[r²SCAN with spin–orbit coupling] triclinic NbSe₂Br₂ (space group #2), electrons in the conduction band (remark: The undoped crystal's own electrons and holes change the coefficient by 10 μV/K or more up to 10¹⁸ per cm³ at 900 K, and the second set's often at heavier doping and lower temperature too. Those values hang on the gap, and on giving electrons and holes the same relaxation time. r2SCAN usually makes a gap too narrow. HSE06 gives these bands a gap of 1.84 eV): highest power factor over relaxation time (300 K) = 12 ×10¹⁰ W/(m K² s), highest power factor over relaxation time (600 K) = 24 ×10¹⁰ W/(m K² s), highest power factor over relaxation time (900 K) = 28 ×10¹⁰ W/(m K² s)
[r2SCAN meta-GGA] Pt2Ge5 (space group C2/c): density = 10.06 g/cm³, energy above competing phases = 113 meV/atom, cohesive energy = 4.57 eV/atom, states at Fermi level = 0.22 per eV per atom
[HSE06 hybrid DFT] rhombohedral YInS₂ (space group #160): electronic permittivity = 7.53, refractive index = 2.74, birefringence = 0.168, reflectance below the gap = 0.217, electronic polarisability = 16.7 Å³ per formula unit
[r2SCAN meta-GGA] Cr2SiB2 (space group Cmmm): field gradient Vzz (B) = 0.53 ×10²¹ V/m², field gradient's asymmetry (B) = 0.11, quadrupole coupling size (B) = 0.516 MHz, highest NQR line (B) = 0.258 MHz
[vdW-DF3-opt2] SnTe2 (space group P-3m1), (12-31) surface: surface energy = 0.4 J/m2
[r²SCAN+rVV10] non-crystalline germanium-tellurium-selenium (23 at.% Ge, 9 at.% Te and 68 at.% Se) (remark: a learned potential made the glass): density = 4.321 g/cm³, Young's modulus = 13.991 GPa, mean coordination = 2.460, mean bond length = 2.406 Å, formation energy = -0.121 eV/atom
[r²SCAN+rVV10] SrTiO₃(100) covered by Co₂FeAl(100), lattice match 2 (remark: this method failed a lab check: work of separation): work of separation = 2.87 J/m²
[r2SCAN meta-GGA] Zr₃AlC₂ MAX phase, (101̄0) surface plane, terminated by a half layer of ZrAl, with ZrC beneath: work function = 3.7 eV
[r2SCAN meta-GGA] hexagonal Ba₂LaAg₆ (space group #191): bulk modulus = 42 GPa
[DFT (PBEsol)] Pb4SSe3 (space group P21/m): lowest optical phonon at the zone centre (negative if imaginary) = 27.52 cm⁻¹
[r2SCAN meta-GGA] Mn4CrSe8 (space group R-3m): mean Bader charge (Mn) = 1.19 e, mean Bader charge (Cr) = 1.24 e, mean Bader charge (Se) = -0.75 e
[r²SCAN with spin–orbit coupling] triclinic ZnSnF₄ (space group #2), electrons in the conduction band: Seebeck coefficient at 300 K (doping 1e+18 per cm³) = -453 μV/K, Seebeck coefficient at 300 K (doping 1e+19 per cm³) = -258 μV/K, Seebeck coefficient at 300 K (doping 1e+20 per cm³) = -94 μV/K, Seebeck coefficient at 300 K (doping 1e+21 per cm³) = -32 μV/K
[r2SCAN meta-GGA] orthorhombic NbMoGe (space group #62): colour CIELAB (L*) = 78, colour CIELAB (a*) = -1, colour CIELAB (b*) = 2, colour CIELAB (C*) = 3
[r2SCAN meta-GGA] In2(CN2)3 (space group R-3c): percent change of axes for 1 percent of volume (a) = 0.49, percent change of axes for 1 percent of volume (c) = 0.02
[r²SCAN+rVV10] triclinic C₁₇H₁₆N₄O₂ (space group #2): energy above hull = 191 meV/atom, cohesive energy = 5.08 eV/atom, density = 1.42 g/cm³
[r2SCAN meta-GGA] tetragonal Pu₅Ir₃ (space group #140): states at the Fermi level = 1.40 per eV per atom
[r2SCAN meta-GGA] tetragonal LiAg₂VO₄ (space group #82): mean phonon frequency (Li) = 422 cm-1, mean phonon frequency (Ag) = 68 cm-1, mean phonon frequency (V) = 392 cm-1, mean phonon frequency (O) = 412 cm-1
[r²SCAN with spin–orbit coupling] orthorhombic B₆H₁₀ (space group #36): valence spin splitting = 0.00 meV, conduction spin splitting = 0.00 meV
[r²SCAN+rVV10] ZnTe: vibrational free energy (50 K) = 23 meV/atom, vibrational free energy (100 K) = 17 meV/atom, vibrational free energy (200 K) = -9 meV/atom, vibrational free energy (298 K) = -45 meV/atom, vibrational free energy (600 K) = -202 meV/atom, vibrational free energy (1000 K) = -470 meV/atom
[r2SCAN meta-GGA] monoclinic La₃Pt₄P₂ (space group #12): nearest neighbours (Pt–P) = 2.38 Å, nearest neighbours (La–Pt) = 3.13 Å
[RPA+ on HSE06's orbitals] Si, silicon-vacancy-assisted migration of silicon-site indium, singly negative (remark: In r2SCAN, at the lowest form, the triplet lies only +0.02 eV from the closed shell before it relaxes, and it has a path only in the smaller cell; r2SCAN's value in the smaller cell, where this and the later corrections are taken, differs from the larger cell's by 0.20 eV; The program warned of gap_may_close; this method missed its lab check): migration barrier (in all three dimensions) = 2.25 eV
[r2SCAN meta-GGA] ZrTi2ZnC (space group P4/mmm): plasma frequency = 2.14 eV, rms Fermi velocity = 2.42 ×10⁵ m/s, resistivity times mean free path = 28.5 ×10⁻¹⁶ Ω m², lowest plasma frequency = 2.02 eV, highest plasma frequency = 2.37 eV, resistivity times mean free path along best axis = 25.1 ×10⁻¹⁶ Ω m²
[r²SCAN+rVV10] HfSe₃(001) covered by Ca₄P₂O(001): work of separation = 0.674 J/m², shortest distance across = 2.96 Å, interface dipole = -1.53 eV
[r²SCAN+rVV10] monoclinic Cs₃CeU₂Te₆ (space group #12): magnetic moment = 0.6 μB/atom
[r²SCAN with spin–orbit coupling] orthorhombic TcP₃ (space group #62) (remark: The undoped crystal's own electrons and holes change the coefficient by 10 μV/K or more up to 10¹⁹ per cm³ at 600 K and up to 10²⁰ at 900 K, and the second set's often at heavier doping and lower temperature too. Those values, of which some even have their sign reversed, hang on the gap, and on giving electrons and holes the same relaxation time. r2SCAN usually makes a gap too narrow. HSE06 gives these bands a gap of 0.90 eV): undoped Seebeck coefficient (c, 300 K) = 16 μV/K, undoped Seebeck coefficient (c, 600 K) = 31 μV/K, undoped Seebeck coefficient (c, 900 K) = 14 μV/K
[r2SCAN meta-GGA] rhombohedral ordered In₀.₅Al₀.₅N (space group #160): lowest optical phonon at the zone centre (negative if imaginary) = 64.58 cm⁻¹
[r2SCAN meta-GGA] tetragonal Mg₉PdSi₁₀P₂₀ (space group #82): volume = 21 Å³/atom
[r2SCAN meta-GGA] rhombohedral Fe₆CoGe (space group #166): largest atomic moment = 2.86 μB, magnetisation = 2.12 T, size of the spin polarisation at Fermi level = 21 %, lead of parallel spins over the best other order = 161 meV per magnetic atom
[r²SCAN+rVV10] orthorhombic CaAu₂GeSe₄ (space group #23): hole density of states mass = 0.81 m_e, effective density of valence states at 300 K = 1.8e+19 per cm³, distance to the next valence band = 0.59 eV
[r2SCAN meta-GGA] tetragonal CuMg₁₄AlO₁₆ (space group #123): highest phonon frequency = 733 cm-1, highest longitudinal phonon frequency at gamma = 733 cm-1, mean phonon frequency = 389 cm-1, Debye temperature of the mean phonon frequency = 746 K, widest phonon gap = 0 cm-1, zero point energy = 72.3 meV/atom
[r²SCAN+rVV10] trigonal YCu₅S₄ (space group #164): magnetic moment = 0.0 μB/atom
[HSE06 hybrid DFT] Ruddlesden-Popper Sr₂TiO₄ (space group #139), substitutional tantalum impurity at the titanium site, substituted fraction x = 1/9: substitution energy = 1.2 eV